Calculated properties

* tetragonal Y$_2$Fe$_3$CoGe$_4$ (P$\bar{4}$m2, #115): r2SCAN formation energy -0.47 eV/atom
* orthorhombic Zr$_2$Te (Cmcm, #63): PBEsol formation energy -0.58 eV/atom